First-principles data

Crystal; Symmetry; Functional; Calculated minimum direct band gap [eV]; Calculated band-gap energy (incl. SOC) [eV]; Calculated minimum vertical band gap in the presence of SOC [eV]
ReBaLi3N3; R-3, no. 148; HSE06; 1.58; 1.39; 1.54
PaS2Cl; Cmcm, no. 63; HSE06; 1.36; 1.05; 1.23